[r2SCAN+U] Ba₂Cu₃RhF₁₂ in R-3m: ΔE_hull = 135 meV/atom, electronic DOS g(EF) = 0.46 per eV per atom, Sommerfeld parameter γ from the bare DOS at EF = 19.6 mJ/(mol K²), mass density = 5.05 g/cc
[DFT-r2SCAN] ScNi₂Si₃ in I4/mmm: ΔE_hull = 12 meV/atom, E_coh per atom = 5.23 eV/atom, electronic DOS g(EF) = 0.37 per eV per atom, Sommerfeld parameter γ from the bare DOS at EF = 5.28 mJ/(mol K²), mass density = 4.86 g/cc